Q: What does r²SCAN with HSE06 band edges give for a Cd vacancy in Ag3BiCd2O6 (C2/m) (in equilibrium with the host's decomposition products)?
A: The formation energy at the VBM for charge state 0 is 4.51 eV.

Task: estimate the r²SCAN+rVV10 with HSE06 band edges result for Cl on Se's site in Te2Se (P63mc) (in the growth that favours it most).
Answer: formation energy at the VBM for charge state +1 -0.28 eV, formation energy at the VBM for charge state 0 0.52 eV and formation energy at the VBM for charge state -1 1.65 eV

Task: estimate the r²SCAN+rVV10 with HSE06 band edges result for a H interstitial in zinc-blende CdSe (defect formation energy minimized over growth conditions).
Answer: formation energy at the VBM for charge state +1 0.69 eV, formation energy at the VBM for charge state 0 2.19 eV and formation energy at the VBM for charge state -1 3.79 eV

Task: estimate the r²SCAN with HSE06 band edges result for O vacancy in Pb4Zr3TiO12 (Cm) (site 2a at 0.2 0 0.1, in the growth that favours it most) (remark: further charges may be stable; The perfect crystal gains by a distortion that a defect or a carrier set off in another calculation, so it is probably unstable at 0 K, and these numbers are for the undistorted form).
Answer: formation energy at the VBM for charge state +2 -3.30 eV, formation energy at the VBM for charge state +1 -0.40 eV and formation energy at the VBM for charge state 0 2.30 eV

Q: What does r²SCAN with HSE06 band edges give for a S vacancy in Cu2ZnSiTe2S2 (C2) (defect formation energy minimized over growth conditions)?
A: The formation energy at the VBM for charge state +2 is 2.57 eV, the formation energy at the VBM for charge state 0 is 1.67 eV, the formation energy at the VBM for charge state -1 is 2.77 eV and the formation energy at the VBM for charge state -2 is 4.28 eV.

Task: estimate the r²SCAN with HSE06 band edges result for a Ca self-interstitial in CaAl2O4 (P21/m) (defect formation energy minimized over growth conditions) (remark: further charges may be stable).
Answer: formation energy at the VBM for charge state +2 -4.75 eV

Q: What does r²SCAN with HSE06 band edges give for interstitial O in Lu2SiO5 (P21/c) (in the growth that favours it most) (remark: further charges may be stable)?
A: The formation energy at the VBM for charge state 0 is 2.66 eV, the formation energy at the VBM for charge state -1 is 5.29 eV and the formation energy at the VBM for charge state -2 is 7.60 eV.

Task: estimate the r²SCAN+rVV10 with HSE06 band edges result for N incorporated on the S sublattice in PtS2 (R-3m) (defect formation energy minimized over growth conditions).
Answer: formation energy at the VBM for charge state +1 3.74 eV, formation energy at the VBM for charge state 0 3.72 eV and formation energy at the VBM for charge state -1 5.10 eV

Q: What does r²SCAN+rVV10 with HSE06 band edges give for antisite S on the Cd sublattice in CdS (P63mc) (2b site (1/3, 2/3, 0.25), under the growth conditions most favorable for the defect)?
A: The formation energy at the VBM for charge state +2 is 1.19 eV, the formation energy at the VBM for charge state +1 is 1.35 eV, the formation energy at the VBM for charge state 0 is 2.09 eV, the formation energy at the VBM for charge state -1 is 3.83 eV and the formation energy at the VBM for charge state -2 is 5.75 eV.

Q: What does r²SCAN with HSE06 band edges give for Zr incorporated on the Y sublattice in Y3ONS2 (C2/m) (4i site at (0.39, 0, 0.06), under the growth conditions most favorable for the defect) (remark: further charges may be stable)?
A: The formation energy at the VBM for charge state +1 is -1.82 eV and the formation energy at the VBM for charge state 0 is 1.34 eV.

Task: estimate the r²SCAN with HSE06 band edges result for a P vacancy in Zn2Si2AsP3 (C2) (2b lattice site, (x, y, z) = (0, 0.74, 0.5), growth limit where this defect forms most easily).
Answer: formation energy at the VBM for charge state +3 1.88 eV, formation energy at the VBM for charge state +2 1.74 eV, formation energy at the VBM for charge state +1 1.56 eV, formation energy at the VBM for charge state 0 2.47 eV, formation energy at the VBM for charge state -1 3.52 eV and formation energy at the VBM for charge state -2 5.68 eV

Q: What does r²SCAN+rVV10 with HSE06 band edges give for antisite Al on the Y sublattice in Sr2YAlTe5 (Cmc21) (defect formation energy minimized over growth conditions)?
A: The formation energy at the VBM for charge state +2 is 1.02 eV, the formation energy at the VBM for charge state +1 is 0.79 eV, the formation energy at the VBM for charge state 0 is 0.81 eV, the formation energy at the VBM for charge state -1 is 2.39 eV and the formation energy at the VBM for charge state -2 is 4.34 eV.

Q: What does r²SCAN with HSE06 band edges give for C incorporated on the O sublattice in triclinic Mg2B2O5 (2i site at (0.06, 0.86, 0.3), under the growth conditions most favorable for the defect) (remark: further charges may be stable)?
A: The formation energy at the VBM for charge state +1 is 1.68 eV, the formation energy at the VBM for charge state 0 is 3.80 eV and the formation energy at the VBM for charge state -1 is 6.93 eV.

Q: What does r²SCAN+rVV10 with HSE06 band edges give for a Sb self-interstitial in wurtzite AlSb (defect formation energy minimized over growth conditions)?
A: The formation energy at the VBM for charge state +1 is 2.60 eV, the formation energy at the VBM for charge state 0 is 2.94 eV, the formation energy at the VBM for charge state -1 is 3.79 eV, the formation energy at the VBM for charge state -2 is 5.82 eV and the formation energy at the VBM for charge state -3 is 7.70 eV.

Q: What does r²SCAN with HSE06 band edges give for O incorporated on the N sublattice in Ba4MgSi2N6 (Fddd) (lattice site 32h, frac. coords 0.09 0.37 0.44, in the growth limit where the defect forms most readily) (remark: further charges may be stable)?
A: The formation energy at the VBM for charge state +1 is -1.20 eV and the formation energy at the VBM for charge state 0 is 1.33 eV.

Task: estimate the r²SCAN+rVV10 with HSE06 band edges result for As incorporated on the Se sublattice in Sr2Ge2Se5 (P21/c) (4e site at (0.1, 0.09, 0.94), most favorable growth conditions for the defect) (remark: further charges may be stable).
Answer: formation energy at the VBM for charge state +1 0.04 eV and formation energy at the VBM for charge state -1 2.00 eV

Task: estimate the r²SCAN with HSE06 band edges result for an O vacancy in zircon ScVO4 (defect formation energy minimized over growth conditions) (remark: further charges may be stable).
Answer: formation energy at the VBM for charge state +1 -0.61 eV and formation energy at the VBM for charge state 0 2.93 eV

Task: estimate the r²SCAN with HSE06 band edges result for Cu on Mg's site in Cs4Mg3H10 (Cmce) (site 4a at 0 0 0, in equilibrium with the phases into which the crystal would decompose) (remark: further charges may be stable).
Answer: formation energy at the VBM for charge state +3 -1.56 eV, formation energy at the VBM for charge state +2 -1.02 eV, formation energy at the VBM for charge state +1 -0.38 eV, formation energy at the VBM for charge state 0 2.24 eV and formation energy at the VBM for charge state -1 4.84 eV

Task: estimate the r²SCAN+rVV10 with HSE06 band edges result for antisite Zn on the Se sublattice in MgZnSe2 (Cm) (2a site at x = 0.93, y = 0, z = 0.32, growth conditions giving the lowest defect formation energy) (remark: further charges may be stable).
Answer: formation energy at the VBM for charge state +2 -0.14 eV, formation energy at the VBM for charge state +1 1.23 eV, formation energy at the VBM for charge state 0 2.84 eV, formation energy at the VBM for charge state -1 5.47 eV and formation energy at the VBM for charge state -2 8.54 eV

Q: What does r²SCAN with HSE06 band edges give for a Ca self-interstitial in orthorhombic perovskite CaZrS3 (defect formation energy minimized over growth conditions) (remark: further charges may be stable)?
A: The formation energy at the VBM for charge state +2 is -0.58 eV, the formation energy at the VBM for charge state +1 is 1.43 eV and the formation energy at the VBM for charge state 0 is 3.46 eV.

Q: What does r²SCAN with HSE06 band edges give for a Te self-interstitial in MgTeO4 (P2/c) (in equilibrium with the host's decomposition products)?
A: The formation energy at the VBM for charge state +4 is -3.16 eV, the formation energy at the VBM for charge state +2 is 1.42 eV, the formation energy at the VBM for charge state +1 is 4.81 eV and the formation energy at the VBM for charge state 0 is 8.37 eV.

Q: What does r²SCAN with HSE06 band edges give for Ag vacancy in Ag2HgSiS4 (Pmn21) (in the growth that favours it most)?
A: The formation energy at the VBM for charge state +1 is 0.81 eV, the formation energy at the VBM for charge state 0 is 0.86 eV and the formation energy at the VBM for charge state -1 is 0.93 eV.

Q: What does r²SCAN with HSE06 band edges give for Cr incorporated on the Ga sublattice in Ga7BN8 (Cm) (4b lattice site, (x, y, z) = (0.34, 0.24, 0.17), growth limit where this defect forms most easily)?
A: The formation energy at the VBM for charge state +3 is -1.75 eV, the formation energy at the VBM for charge state +2 is -1.38 eV, the formation energy at the VBM for charge state +1 is -0.58 eV, the formation energy at the VBM for charge state 0 is 1.31 eV, the formation energy at the VBM for charge state -1 is 4.34 eV and the formation energy at the VBM for charge state -2 is 8.21 eV.

Q: What does r²SCAN with HSE06 band edges give for Rh incorporated on the Zn sublattice in ZnInGaO4 (R3m) (defect formation energy minimized over growth conditions) (remark: further charges may be stable)?
A: The formation energy at the VBM for charge state +3 is -2.86 eV, the formation energy at the VBM for charge state +2 is -2.03 eV, the formation energy at the VBM for charge state +1 is -0.62 eV, the formation energy at the VBM for charge state 0 is 2.36 eV and the formation energy at the VBM for charge state -1 is 6.13 eV.

Q: What does r²SCAN with HSE06 band edges give for antisite In on the La sublattice in orthorhombic LaInO3 (Pnma) (defect formation energy minimized over growth conditions)?
A: The formation energy at the VBM for charge state -1 is 4.70 eV and the formation energy at the VBM for charge state -2 is 8.09 eV.

Q: What does r²SCAN with HSE06 band edges give for a H vacancy in LaHPo (P-6m2) (defect formation energy minimized over growth conditions)?
A: The formation energy at the VBM for charge state +1 is -1.59 eV, the formation energy at the VBM for charge state 0 is 0.02 eV and the formation energy at the VBM for charge state -1 is 2.50 eV.

Q: What does r²SCAN+rVV10 with HSE06 band edges give for F incorporated on the Te sublattice in AgAlTe2 (I-42d) (defect formation energy minimized over growth conditions)?
A: The formation energy at the VBM for charge state +1 is 1.49 eV, the formation energy at the VBM for charge state 0 is 2.95 eV, the formation energy at the VBM for charge state -1 is 3.40 eV, the formation energy at the VBM for charge state -2 is 5.73 eV and the formation energy at the VBM for charge state -3 is 8.41 eV.

Q: What does r²SCAN+rVV10 with HSE06 band edges give for an Al vacancy in Ag2GaAlSe4 (I-4) (defect formation energy minimized over growth conditions)?
A: The formation energy at the VBM for charge state +2 is 1.72 eV, the formation energy at the VBM for charge state +1 is 1.76 eV, the formation energy at the VBM for charge state 0 is 2.03 eV and the formation energy at the VBM for charge state -2 is 3.58 eV.

Task: estimate the r²SCAN with HSE06 band edges result for N incorporated on the O sublattice in columbite TiO2 (defect formation energy minimized over growth conditions) (remark: further charges may be stable).
Answer: formation energy at the VBM for charge state +3 -2.82 eV, formation energy at the VBM for charge state +2 -0.96 eV, formation energy at the VBM for charge state +1 0.57 eV, formation energy at the VBM for charge state 0 2.42 eV and formation energy at the VBM for charge state -1 4.17 eV

Q: What does r²SCAN with HSE06 band edges give for an O vacancy in Ca4Nb2O9 (P21/c) (4e site at (0.15, 0.67, 0.6), most favorable growth conditions for the defect) (remark: further charges may be stable; By its imaginary polar vibration the perfect crystal would distort at 0 K, and these numbers are for the undistorted form)?
A: The formation energy at the VBM for charge state +2 is -6.14 eV and the formation energy at the VBM for charge state +1 is -2.35 eV.

Task: estimate the r²SCAN with HSE06 band edges result for interstitial H in Zn2Si2SbAs3 (C2) (in the growth that favours it most).
Answer: formation energy at the VBM for charge state +1 1.17 eV and formation energy at the VBM for charge state -1 2.34 eV

Q: What does r²SCAN+rVV10 with HSE06 band edges give for interstitial H in Sn3F8 (P21/c) (in the growth that favours it most)?
A: The formation energy at the VBM for charge state +1 is -0.72 eV, the formation energy at the VBM for charge state 0 is 2.40 eV and the formation energy at the VBM for charge state -1 is 4.25 eV.